Simulation summary

We ran PET-OMat-S (machine-learned potential) on As3La4PZn4 (Imm2) and found that its unit cell volume is 538.2 Å³, its number of formula units Z is 2 and its volume per atom is 22.43 Å³.

When O3SnZr (Pm-3m) is calculated with SCAN, the cell volume V is 71.04 Å³, the number of formula units Z is 1 and the volume per atom is 14.21 Å³.

We ran DFT (PBEsol) on O6Ru2SnSr (Fm-3m) and found that its volume of the unit cell (40 atoms) is 478.9 Å³.

We ran DFT (r2SCAN) on Ge2RhY (Immm) and found that its cell volume V is 601.9 Å³ and its number of formula units Z is 8.

We ran DFT (r2SCAN) on AlBaCdF7 (Cmce) and found that its volume of the conventional unit cell (80 atoms) is 1062 Å³ and its volume per atom is 13.28 Å³.

We ran r2SCAN+U on Al2Mo2O8(AsO4) (C2/c) and found that its cell volume (68 atoms) is 1053 Å³.

We ran DFT (PBEsol) on InBN2 (R3) and found that its cell volume V (hexagonal axes) is 441.0 Å³ and its number of atoms in the cell is 36.

When SnTaV (Imma) is calculated with r2SCAN+D3(BJ), the cell volume (12 atoms) is 205.8 Å³ and the volume per atom is 17.15 Å³.

When RePt (P4/mmm) is calculated with DFT (r2SCAN), the unit cell volume is 29.58 Å³, the number of atoms in the cell is 2 and the volume per atom is 14.79 Å³.

We ran PET-MAD (a learned potential that was trained on r2SCAN), at its own relaxed structure and not DFT's on PtPb (P63/mmc) and found that its cell volume is 90.00 Å³ and its number of atoms in the cell is 4.

We ran DFT (PBEsol) on MgPb2S4Sn (P2/m) and found that its unit cell volume (Z = 1) is 185.3 Å³ and its volume per atom is 23.16 Å³.

When Mo5Te7Se3 (Cm) is calculated with r2SCAN+rVV10, the conventional cell volume is 735.0 Å³ and the number of atoms in the cell is 30.

We ran DFT (r2SCAN) on Al3Rh2 (I4/mmm) and found that its cell volume is 137.1 Å³ and its number of atoms in the cell is 10.

When Ge2SnZr5 (I4/mcm) is calculated with DFT (r2SCAN), the volume of the unit cell (Z = 4) is 664.3 Å³.

We ran PET-OMAD-S (machine-learned potential) on CdPb4Te5 (R-3m) and found that its unit cell volume (hexagonal axes, Z = 3) is 961.1 Å³ and its volume per atom is 32.04 Å³.

When AuVO2 (R-3m) is calculated with MACE-MPA-0 (machine-learned potential), the conventional cell volume (hexagonal axes, Z = 3) is 209.2 Å³.

We ran RPBE on C40 TaSi2 (P6422) and found that its volume of the conventional unit cell is 133.8 Å³ and its number of atoms in the cell is 9.

When TiVW (P4/nmm) is calculated with DFT (PBEsol), the unit cell volume (6 atoms) is 89.61 Å³.

We ran DFT (r2SCAN) on Al3Ga2Ir6Zn (Immm) and found that its cell volume (Z = 2) is 324.7 Å³.

We ran DFT (r2SCAN) on LaMgO4Sc (I4mm) and found that its conventional cell volume (14 atoms) is 171.6 Å³ and its volume per atom is 12.26 Å³.

We ran PET-MAD-S 1.6 (machine-learned potential) on AgMg4Zr (P4/mmm) and found that its volume of the conventional unit cell (Z = 1) is 124.3 Å³.

When Na3AuS2 (R-3c) is calculated with DFT (r2SCAN), the unit cell volume (hexagonal axes, Z = 6) is 833.0 Å³.

We ran optB88-vdW on ZrTiS6 (Pm) and found that its volume of the conventional unit cell is 161.5 Å³ and its number of formula units Z is 1.

When MoAl (Pmma) is calculated with r2SCAN+SOC, the unit cell volume is 60.62 Å³ and the number of atoms in the cell is 4.